Simulation summary

compound & space group & experiment & method & remark & result \\
\hline
trigonal ZnGeSe2 & P3m1, no. 156 & - & r2SCAN+rVV10 & - & isochoric specific heat at 298 K 0.323 J/(g K) \\
InAs0.875Sb0.125/InP0.6875Sb0.3125 on InAs0.875Sb0.125(001) & - & - & HSE06 + SOC & - & hole barrier from the first layer into the second -0.018 eV; calculated first layer's gap 0.130 eV \\
Ca3Cu2Al7 & R-3m & - & r²SCAN & metallic, and in good metals electrons carry most of the heat & bulk over shear modulus 1.36; longitudinal sound speed 6.70 km/s; transverse sound speed 4.08 km/s; mean sound speed 4.50 km/s; Debye temperature 502 K; minimum lattice thermal conductivity 1.2 W/(m K) \\
tetragonal sodium tetrahydridoborate & P42/nmc, no. 137 & bulk modulus 22.2 GPa (tetragonal) & rVV10 & - & bulk modulus 24 GPa \\